Simulation summary

According to r2SCAN meta-GGA, cubic Laves phase MgZn2 has a cell volume V of 385.2 Å³ and a number of atoms in the cell of 24.